vacancy-ordered double perovskite Cs₂SnBr₆ in Fm3̄m by r²SCAN+rVV10 -> mean phonon frequency (Cs) 53 cm-1, mean phonon frequency (Sn) 149 cm-1, mean phonon frequency (Br) 100 cm-1
CaMn3O(PO4)3 in P21/m by r²SCAN+U -> mean phonon frequency (Ca) 186 cm-1, mean phonon frequency (Mn) 267 cm-1, mean phonon frequency (P) 639 cm-1, mean phonon frequency (O) 503 cm-1
Hf₃SnO₈ in P1 by r²SCAN -> energy of formation -3.29 eV/atom
SrCaPb in Pnma by HSE -> energy of formation -0.69 eV/atom
pekovite (SrSi₂B₂O₈), (001) surface, 2 O termination above SrB₂O by r²SCAN -> outer atoms move out from slab middle (O) 0.04 Å
AlAs₂O₆ in P6₃ by DD-RSH-CAM with spin-orbit coupling -> calculated excess of the least direct gap over the band gap by DD-RSH-CAM 0.04 eV
Bi₂O₂(BO₃) in Cmc2₁ by r²SCAN+rVV10 (remark: with spin-orbit coupling) -> energy above competing phases 81 meV/atom
NaLiSrSiO₄ in I4̄, -1% equibiaxial strain in (001) by r²SCAN+D4 -> volume 11.7 Å³/atom
NbFeNi in Pma2 by HISS -> net moment 1.33 μB/atom
ZrMnGe in P4/nmm by r²SCAN -> mean Bader charge (Zr) 1.38 e, mean Bader charge (Mn) 0.28 e, mean Bader charge (Ge) -1.65 e
In₂AlNSb₂ in I4̄m2 by SCAN+rVV10 -> density of states within about 0.2 eV of the Fermi level 0.234 states/eV per atom
Th2CH2 in P-3m1 by r²SCAN -> band centre from the Fermi level (filled shells, H 1s) -4.95 eV
Zn₃In₂Se₆ in R3 by r²SCAN+rVV10 -> hole mass (in the ab plane) 2.1 m_e, hole mass (along c) 0.37 m_e
SrCaSn₂O₆ in Imm2 by HISS -> calculated band gap 4.76 eV
CsY₂TlSe₄ in P6̄m2, under uniaxial strain of -0.5% in the [0001] direction by optB88-vdW -> energy relative to the unstrained cell 0.155 meV/atom, uniaxial stress, positive in tension -0.303 GPa
body-centered tetragonal Sn(101) in I4/mmm, slab thickness = 12.8 Å by r²SCAN -> work function 4.14 eV; vs lab value: Sn (I41/amd): work function 4.38 eV (average of many determinations)
MgTiPd₁₄ in P4/mmm by r²SCAN -> mean Bader basin volume (Mg) 5.2 Å³, mean Bader basin volume (Ti) 9.4 Å³, mean Bader basin volume (Pd) 16.0 Å³
CaMgSnAs₂ in Cmc2₁ by r²SCAN+rVV10 -> mean Bader basin volume (Ca) 14.9 Å³, mean Bader basin volume (Mg) 6.6 Å³, mean Bader basin volume (Sn) 30.9 Å³, mean Bader basin volume (As) 38.3 Å³
CaCr2O4 in Pmmn by HSE -> calculated least direct gap 4.78 eV
Ca₃Pd₄Si₂ in C2/m by r²SCAN -> mean Bader charge (Ca) 1.41 e, mean Bader charge (Pd) -1.15 e, mean Bader charge (Si) 0.18 e
YAu₆Ga in C2/m by r²SCAN -> states at the Fermi level per eV per atom of its element (Y 4d) 0.51, states at the Fermi level per eV per atom of its element (Au 5d) 0.073, states at the Fermi level per eV per atom of its element (Ga 4s) 0.081, states at the Fermi level per eV per atom of its element (Ga 4p) 0.42
YbCd₃O₄ in Cmmm by r²SCAN -> electrons per atom (filled shells, Yb 5d) 1.2, band centre from the Fermi level (filled shells, Yb 5d) -6.01 eV, electrons per atom (filled shells, Yb 4f) 13.5, band centre from the Fermi level (filled shells, Yb 4f) -0.89 eV, electrons per atom (filled shells, Cd 4d) 9.9, band centre from the Fermi level (filled shells, Cd 4d) -9.68 eV
VPdPtAu in P4mm by r²SCAN -> elastic constant (C11) 307 GPa, elastic constant (C12) 107 GPa, elastic constant (C13) 137 GPa, elastic constant (C33) 232 GPa, elastic constant (C44) 58.4 GPa, elastic constant (C66) 35.3 GPa
Co₅Ir in P6̄2m by r²SCAN -> sizes of spin moments (with spin-orbit coupling, Co) 1.94 μB, sizes of spin moments (with spin-orbit coupling, Ir) 0.66 μB, net spin moment (with spin-orbit coupling) 9.65 μB per formula unit
K₂YBiS₄ in P2/m by r²SCAN (remark: doubtful) -> hole mass (harmonic mean over directions) 0.944 m_e
Cs₂MgH₄ in I4/mmm, free carriers (electrons) by HSE06 with spin–orbit coupling -> Seebeck coefficient at 600 K (doping 1e+18 per cm³) -608 μV/K, Seebeck coefficient at 600 K (doping 1e+19 per cm³) -411 μV/K, Seebeck coefficient at 600 K (doping 1e+20 per cm³) -224 μV/K, Seebeck coefficient at 600 K (doping 1e+21 per cm³) -94 μV/K
BaCuCrS₃ in Cmcm by r²SCAN with spin–orbit coupling -> spin magnetisation 0.29 T
Ag₂CoCl₆ in P2₁/c by r²SCAN+U -> energy above hull 25 meV/atom, density 3.80 g/cm³
CsCoBr₄ in I4₁22 by r²SCAN+U+rVV10 -> energy above hull 182 meV/atom, density 3.35 g/cm³
β-ZrSi in Cmcm, +1% equibiaxial strain in (010) by HISS -> lowest optical phonon at the zone centre (negative if imaginary) 157.9 cm⁻¹
Gd3Zn11 in Immm by r²SCAN (remark: metallic, and in good metals electrons carry most of the heat) -> bulk over shear modulus 2.06, longitudinal sound speed 4.11 km/s, transverse sound speed 2.23 km/s, mean sound speed 2.49 km/s, Debye temperature 285 K, minimum lattice thermal conductivity 0.70 W/(m K)
CeMn₂GaO₆ in R3 by HSE -> calculated band gap 0.98 eV